First-principles data

fcc Pb; r2SCAN meta-GGA; states at Fermi level with spin-orbit coupling 0.53 per eV per atom
TaNb3Ga2C2 (space group P3m1); r2SCAN meta-GGA; states at Fermi level with spin-orbit coupling 0.42 per eV per atom
Ta4SiC2 (space group Cmcm); r2SCAN meta-GGA; states at Fermi level with spin-orbit coupling 0.30 per eV per atom; cohesive energy with spin-orbit coupling 7.77 eV/atom
La3Sn (space group I4/mmm); r2SCAN meta-GGA; states at Fermi level with spin-orbit coupling 1.06 per eV per atom
Sr2ZnBi2 (space group Ibam); r2SCAN+rVV10; states at Fermi level with spin-orbit coupling 0.10 per eV per atom
Li4RhPdTl2 (space group P-4m2); r2SCAN meta-GGA; states at Fermi level with spin-orbit coupling 0.39 per eV per atom
Tl3Mn2VSe6 (space group C2/m); r2SCAN meta-GGA; states at Fermi level with spin-orbit coupling 0.38 per eV per atom
BaZnGa2Sn (space group Imm2); r2SCAN meta-GGA; states at Fermi level with spin-orbit coupling 0.25 per eV per atom